Calculated properties

| crystal | space group | case | method | remark | result |
|---|---|---|---|---|---|
| C2H8Cl2CoN4S2 | Cc | - | r2SCAN+rVV10 | - | 1s orbital population per H atom (occupied states) 0.5; H 1s-band center vs. VBM (occupied states) -8.77 eV; 3p orbital population per S atom (occupied states) 4.4; S 3p-band center vs. VBM (occupied states) -2.56 eV; 3p orbital population per Cl atom (occupied states) 5.6; Cl 3p-band center vs. VBM (occupied states) -2.96 eV |
| RuRh2Al3 intermetallic | P4/mmm | - | r2SCAN | - | unit-cell parameter a 2.981 Å; cell length c 8.917 Å; crystallographic density D_x 8.127 g/cm³; mean nearest-neighbour (NN) spacing 2.561 Å |
| WRh3 intermetallic | P6_3/mmc | - | r2SCAN | - | crystallographic density D_x 14.57 g/cm³; ΔE vs. competing phases -46 meV per atom; cohesive energy 6.34 eV atom⁻¹; DOS at E_F 0.77 per eV per atom |
| La4AgO7 (lanthanum silver oxide) | C2/m | - | r2SCAN | - | C46 -21.7 GPa |
| Ca3MgO (calcium magnesium oxide) | Pm-3m | - | PBEsol | - | formation energy per atom -1.2 eV atom⁻¹ |
| La2RhPt3Sn4 intermetallic | P-4m2 | at 4 GPa | PBEsol | - | density of electronic states g(E) within roughly 0.2 eV on either side of the Fermi level 0.635 states/eV per atom |
| Cu2ZnSiSe3S | Cm | electron carriers | HSE06 + spin-orbit coupling | - | Seebeck coefficient α for a doping density of 1e+18/cm³ at 300 K -272 uV/K; Seebeck coefficient α for a doping density of 1e+19/cm³ at 300 K -105 uV/K; Seebeck coefficient α for a doping density of 1e+20/cm³ at 300 K -44 uV/K |
| amorphous Sb50Ge17Se33 | - | - | r2SCAN+rVV10 | a learned potential made the glass | isochoric specific heat capacity from harmonic phonons at 500 K 0.248 J/(g K); isochoric specific heat capacity from harmonic phonons at 600 K 0.249 J/(g K) |
| ferric titanate | C2/c | (1 1 -2) surface plane, outermost layer O, subsurface O, from the bulk band edges | r2SCAN+U | - | E_vac − E_VBM 7.4 eV |
| KAuZrSe3 | P21/m | - | r2SCAN+rVV10 | - | avg. Bader vol. (K) 20.5 Å^3; avg. Bader vol. (Au) 21.9 Å^3; avg. Bader vol. (Zr) 13.3 Å^3; avg. Bader vol. (Se) 31.6 Å^3 |
| ScGaCr2O6 (scandium gallium chromium oxide) | R3 | - | r2SCAN+U | - | vib. free energy (50 K) 74 meV per atom; vib. free energy (100 K) 74 meV per atom; vib. free energy (200 K) 68 meV per atom; vib. free energy (298 K) 56 meV per atom; vib. free energy (600 K) -15 meV per atom; vib. free energy (1000 K) -165 meV per atom |
| Cs3HgCl5 (cesium mercury chloride) | Pnma | (0 1 1) surface plane, outermost layer Cl, subsurface Cl and Hg, from the bulk band edges | r2SCAN+rVV10 | - | E_vac − E_VBM 7.1 eV |
| MgGeSb2 | I-42d | - | r2SCAN + spin-orbit coupling | The undoped crystal's own electrons and holes change the coefficient by 10 μV/K or more up to 10¹⁸ per cm³ at 600 K and up to 10¹⁹ at 900 K, and the second set's often at heavier doping and lower temperature too. Those values hang on the gap, and on giving electrons and holes the same relaxation time. r2SCAN usually makes a gap too narrow. HSE06 gives these bands a gap of 0.87 eV | Seebeck coefficient S (undoped, DOS scattering, 300 K) 592 uV/K; Seebeck coefficient S (undoped, DOS scattering, 600 K) 317 uV/K; Seebeck coefficient S (undoped, DOS scattering, 900 K) 221 uV/K |
| TiSnS4 (titanium tin sulfide) | P-4m2 | - | r2SCAN | - | calculated band gap 0.6 eV |
| Mg2CoWO6 (magnesium cobalt tungsten oxide) | R3 | - | r2SCAN+U | - | ratio of bulk to shear moduli (K/G) 2.21; longitudinal acoustic velocity 6.39 km s⁻¹; transverse wave speed c_T 3.39 km s⁻¹; Debye sound velocity v_D 3.79 km s⁻¹; Debye temperature (Θ_D) 514 K; minimum phonon thermal conductivity 1.5 W/(m K) |
| Ag2BeGeS4 | I-4 | electron carriers | r2SCAN + spin-orbit coupling | - | maximum PF/τ at 300 K with a Seebeck coefficient of at least 100 μV/K in magnitude 2.0 ×10¹⁰ W/(m K² s) |